Computed values

| Compound | Space group | Theory | Remark | Result |
|---|---|---|---|---|
| P6Sr3Th2Zr | C2/m | r²SCAN+rVV10 | - | unit cell volume 623.5 Å³; number of formula units Z 2; volume per atom 25.98 Å³ |
| BaCuZn3 | I4mm | r²SCAN-L | - | unit cell volume (Z = 2) 213.7 Å³; volume per atom 21.37 Å³ |
| aluminate sodalite Al6Ca4O16W | I-43m | r²SCAN+D4 | - | unit cell volume (Z = 2) 813.8 Å³ |
| BrSTb | Pmmn | rVV10 | not the ground state | unit cell volume 176.9 Å³; number of atoms in the cell 6; volume per atom 29.49 Å³ |
| Cd2Hg3SSeTe3 | Cm | SevenNet-0 (machine-learned potential) | - | unit cell volume 665.4 Å³; number of formula units Z 2; volume per atom 33.27 Å³ |
| Ti4Al3 | I4/mmm | DFT (PBEsol) | - | unit cell volume 226.2 Å³; number of atoms in the cell 14 |
| Ge3Si7 | R3m | DFT-LDA | - | unit cell volume (hexagonal axes) 620.0 Å³; number of formula units Z 3 |
| FePTh | P6_3/mmc | r2SCAN meta-GGA | - | unit cell volume 113.2 Å³; number of formula units Z 2 |
| AgAlCu | P3m1 | DFT-LDA | - | unit cell volume 42.28 Å³; number of formula units Z 1 |
| AlGaInP3 | P3m1 | GFN1-xTB (tight binding) | - | unit cell volume 138.6 Å³; number of atoms in the cell 6 |
| Ba2Ca6LaSr3 | I4mm | r2SCAN meta-GGA | - | unit cell volume (Z = 2) 1178 Å³; volume per atom 49.06 Å³ |
| rock-salt SeYb | - | PBE0 | - | unit cell volume (8 atoms) 211.9 Å³ |
| S2Zr | Fd-3m | r2SCAN meta-GGA | - | unit cell volume 1148 Å³; number of atoms in the cell 48; volume per atom 23.92 Å³ |
| PbS4SnZn2 | Pmmm | optPBE-vdW | - | unit cell volume (Z = 1) 176.1 Å³ |
| Ag15Ge2P15N32 | P1 | r²SCANh | - | unit cell volume (Z = 1) 711.7 Å³ |
| Ga2O6SiZn | Aem2 | r2SCAN meta-GGA | - | unit cell volume 803.2 Å³; number of formula units Z 8 |
| GeSiTi | Fdd2 | PET-OMat-S (machine-learned potential) | - | unit cell volume 364.1 Å³; number of formula units Z 8; volume per atom 15.17 Å³ |
| CaSe2 | C2/c | r2SCAN meta-GGA | - | unit cell volume 310.8 Å³; number of formula units Z 4 |
| F7InLuSc | Amm2 | r2SCAN meta-GGA | - | unit cell volume (20 atoms) 306.4 Å³ |
| OTl2 | R-3m | DFT (PBEsol) | - | unit cell volume (hexagonal axes) 402.7 Å³; number of formula units Z 6; volume per atom 22.37 Å³ |
| HfSbSe6Si | P-1 | r²SCAN+rVV10 | - | unit cell volume 484.2 Å³; number of atoms in the cell 18 |
| V8Re | I4/mmm | MACE-MPA-0 (machine-learned potential) | - | unit cell volume (Z = 2) 244.0 Å³; volume per atom 13.55 Å³ |
| Br6Cu2Mo | R-3 | rev-vdW-DF2 | - | unit cell volume (hexagonal axes, Z = 3) 689.7 Å³ |
| Cl4CuNa2 | C2/m | r2SCAN meta-GGA | - | unit cell volume 332.8 Å³; number of atoms in the cell 14; volume per atom 23.77 Å³ |
| CaNbO6Sb | Cm | DFT (PBEsol) | - | unit cell volume 248.2 Å³; number of atoms in the cell 18 |
| MgZnHfO4 | Cm | MACE-MPA-0+D3(BJ) (machine-learned potential) | - | unit cell volume 181.9 Å³; number of atoms in the cell 14 |
| A15 SbV3 | Pm-3n | LAK | - | unit cell volume 122.7 Å³; number of formula units Z 2 |
| Ga5MgO8 | P4_332 | r2SCAN meta-GGA | - | unit cell volume (Z = 4) 586.9 Å³; volume per atom 10.48 Å³ |
| Na2WTlF6 | Fm-3m | PET-MAD-S 1.6 (machine-learned potential) | - | unit cell volume 784.5 Å³; number of formula units Z 4 |
| RaS3Sr2 | P-3m1 | PET-MAD-S 1.6 (machine-learned potential) | - | unit cell volume 181.0 Å³; number of formula units Z 1 |
| ordered Mg0.6Hg0.4Te | I-4m2 | r²SCAN+rVV10 | - | unit cell volume 679.4 Å³; number of atoms in the cell 20; volume per atom 33.97 Å³ |
| GaGeZr4 | I422 | r2SCAN meta-GGA | - | unit cell volume (Z = 2) 242.2 Å³ |